First-principles data

(0 0 1)-oriented Nb3N surface (Pnma), 8.1 Å thick film; r2SCAN; N(E) within ~0.2 eV of E_F: 0.718 states/eV per atom
diplatinum silicide (Immm), in the unit cell of Cu2Si; LDA; N(E) within ~0.2 eV of E_F: 0.587 states/eV per atom
Pt6Cu5Sb (Immm), (001) surface, 5.9 Å film; PBEsol; N(E) within ~0.2 eV of E_F: 0.708 states/eV per atom
Al4CuRu (R-3m); MS0; N(E) within ~0.2 eV of E_F: 0.365 states/eV per atom
(1 0 0)-oriented CuBaGe3 surface (I4mm), 6.8 Å thick film; PBEsol+SOC (remark: doubtful); N(E) within ~0.2 eV of E_F: 0.516 states/eV per atom
AgTiZr4 (P4/mmm); HSE06; N(E) within ~0.2 eV of E_F: 0.878 states/eV per atom
Ni5V (C2/m), uniaxial strain ε = +1% along [001]; r2SCAN+rVV10; N(E) within ~0.2 eV of E_F: 0.984 states/eV per atom; E(ε) − E(0): 0.824 meV/atom; stress along the uniaxial loading direction (positive for tension): 2.461 GPa
Zr4ZnGa (I422); LDA; N(E) within ~0.2 eV of E_F: 0.904 states/eV per atom
CdZn3 (Pm-3m); WC; N(E) within ~0.2 eV of E_F: 0.323 states/eV per atom
(10-10)-oriented GaRuMg2 surface (P63/mmc), 11.2 Å thick film; r2SCAN-L; N(E) within ~0.2 eV of E_F: 0.649 states/eV per atom
Ni2ZrSi2 (I4/mmm); r2SCAN; N(E) within ~0.2 eV of E_F: 0.547 states/eV per atom
Mo2TaS3Se3 (Cm); HSE06+D3(BJ); N(E) within ~0.2 eV of E_F: 0.230 states/eV per atom
Ga2Li2ScCa (P-3m1); HSE06; N(E) within ~0.2 eV of E_F: 0.449 states/eV per atom
TaZr3CN3 (Pmm2); HSE06 (remark: doubtful: the k-mesh, or the interpolation on it, may be too coarse); N(E) within ~0.2 eV of E_F: 0.250 states/eV per atom
Zr2LaAg3 (P4/mmm); r2SCAN+rVV10; N(E) within ~0.2 eV of E_F: 1.093 states/eV per atom
InPd5Zr (P4/mmm); LDA; N(E) within ~0.2 eV of E_F: 0.242 states/eV per atom
Cu2LaMg (P63/mmc); HSE03; N(E) within ~0.2 eV of E_F: 0.655 states/eV per atom
BiCoZr3 (P21/m); PBEsol; N(E) within ~0.2 eV of E_F: 0.840 states/eV per atom
TmNaSe2 (R-3m); PBEsol+SOC; N(E) within ~0.2 eV of E_F: 2.070 states/eV per atom; maximum local spin moment: 1.419 μB; largest single-atom μ_orb (magnitude): 2.493 μB
Pd5Ge2Si3 (P4/mmm), in the unit cell of Ru5Ge2Si3; r2SCAN+rVV10; N(E) within ~0.2 eV of E_F: 0.281 states/eV per atom
PtPd3 (I4/mmm), in the unit cell of Rh3Pt; LDA; N(E) within ~0.2 eV of E_F: 1.837 states/eV per atom; ⟨v_F⟩: 2.998 10⁵ m/s
Zn2NbTi (P4/mmm); r2SCAN; N(E) within ~0.2 eV of E_F: 0.615 states/eV per atom; ⟨v_F⟩: 4.183 10⁵ m/s
Al7Ag2 (P-31m); MS2 (remark: doubtful); N(E) within ~0.2 eV of E_F: 0.304 states/eV per atom
Al2Pd5Lu (I4/mmm), in the unit cell of NpPd5Al2; HSE06; N(E) within ~0.2 eV of E_F: 0.219 states/eV per atom
ZnAu3 (Immm); PBEsol; N(E) within ~0.2 eV of E_F: 0.265 states/eV per atom; ⟨v_F⟩: 10.81 10⁵ m/s
AlFeGe (I4mm); r2SCAN+SOC; N(E) within ~0.2 eV of E_F: 0.186 states/eV per atom; maximum local spin moment: 1.298 μB; largest single-atom μ_orb (magnitude): 0.022 μB; structural energy difference relative to the P4/nmm form: 32.59 meV/atom
ZnHf2C (Cmcm); PBEsol; N(E) within ~0.2 eV of E_F: 0.403 states/eV per atom
AlMg2Si2 (Immm), uniaxial strain ε = +1.6% along [010]; HSE06; N(E) within ~0.2 eV of E_F: 0.297 states/eV per atom; E(ε) − E(0): 2.111 meV/atom; stress along the uniaxial loading direction (positive for tension): 2.306 GPa
Cu3Pt2Mo3 (R32); r2SCAN; N(E) within ~0.2 eV of E_F: 0.509 states/eV per atom; Voigt–Reuss–Hill shear modulus: 72.86 GPa; VRH Young's modulus: 195.1 GPa; C11: 311.4 GPa; C12: 138.7 GPa; C13: 139.4 GPa
Zn2ZrHf5O2 (Amm2); r2SCAN+SOC; N(E) within ~0.2 eV of E_F: 0.550 states/eV per atom
Li5Mn (Cmmm), in the unit cell of MnPt5; r2SCAN; N(E) within ~0.2 eV of E_F: 0.479 states/eV per atom; spin polarisation of the electronic states near the Fermi level: -24.13 %; maximum local spin moment: 4.406 μB
Ti2Ir (I4/mmm); r2SCAN+SOC; N(E) within ~0.2 eV of E_F: 0.396 states/eV per atom; ⟨v_F⟩: 4.617 10⁵ m/s